First-principles data

the Ge(110)–Ca<sub>2</sub>In interface was studied in DFT-r2SCAN, where its interface energy E<sub>int</sub> equals -0.20 J/m².
YCrS<sub>3</sub> (Pnma) was studied in DFT-r2SCAN, where its V<sub>zz</sub>(Y) equals -5.89 ×10²¹ V/m², its Y-site field-gradient asymmetry parameter equals 0.34, its V<sub>zz</sub>(Cr) equals 2.18 ×10²¹ V/m², its Cr-site field-gradient asymmetry parameter equals 0.42, its unsigned quadrupole coupling constant (QCC) of Cr equals 7.92 MHz and its highest NQR transition frequency for Cr equals 4.07 MHz.